Simulation summary

Zr2RuZn2 [I4/mmm] | PBEsol | unit cell volume (10 atoms): 169.6 Å³
LaPdHTe [P3m1] | PBE | unit cell volume (4 atoms): 81.80 Å³